Simulation summary

r²SCAN gives AlGaCd2As2S2 (space group P2_1) a unit cell volume of 382.2 Å³, a number of atoms in the cell of 16 and a volume per atom of 23.89 Å³.